GaIn3Sb3As (Pmm2) / DFT (LDA) (remark: without LO-TO splitting) / highest zone-center phonon frequency: 220 cm-1
HfO2 (Pa-3), on the lattice of PtO2 / vdW-DF / mean electron effective mass: 0.58 m_e
FeTiTe (F-43m) / DFT-r2SCAN / nearest neighbours (Fe–Te): 2.53 Å / nearest neighbours (Fe–Ti): 2.53 Å
MgRh2P (Cmcm), (130) slab / DFT-r2SCAN / work function: 4.4 eV
VNi12Zn3 (P4/mmm) / DFT-r2SCAN / field gradient Vzz (V): 0.37 ×10²¹ V/m² / field gradient's asymmetry (V): 0.00 / quadrupole coupling size (V): 0.462 MHz / highest NQR line (V): 0.099 MHz
SrSbO2Br (Cmcm) / DFT-r2SCAN / distance to the next valence band: 1.05 eV
Co2Ni3In (P21/m) / DFT-r2SCAN / formation energy: 0.1 eV/atom
CrPSe2S2 (C2/m), at 300 K / r2SCAN+rVV10 / frequency below which heat is carried (50%): 42 cm-1 / frequency below which heat is carried (90%): 82 cm-1